First-principles data

When K3Cu3P2 (R-3m) is calculated with r2SCAN + spin-orbit coupling (remark: The undoped crystal's own electrons and holes change the coefficient by 10 μV/K or more up to 10¹⁸ per cm³ at 900 K, and the second set's often at heavier doping and lower temperature too. Those values hang on the gap, and on giving electrons and holes the same relaxation time. r2SCAN usually makes a gap too narrow. HSE06 gives these bands a gap of 2.08 eV), the thermopower S (undoped, a direction, 900 K) is -619 μV/K and the undoped c-axis Seebeck coefficient at 900 K is -548 μV/K.
We ran r2SCAN + spin-orbit coupling on Ag2CuAsO4 (P1) (remark: The undoped crystal's own electrons and holes change the coefficient by 10 μV/K or more up to 10¹⁸ per cm³ at 300 K, up to 10²⁰ at 600 K and up to 10²¹ at 900 K, and the second set's often at heavier doping and lower temperature too. Those values, of which some even have their sign reversed, hang on the gap, and on giving electrons and holes the same relaxation time. r2SCAN usually makes a gap too narrow. HSE06 gives these bands a gap of 1.07 eV) and found that its Seebeck coeff. (intrinsic, 3rd most conductive direction, 300 K) is -359 μV/K, its Seebeck coeff. (intrinsic, 3rd most conductive direction, 600 K) is -278 μV/K and its Seebeck coeff. (intrinsic, 3rd most conductive direction, 900 K) is -234 μV/K.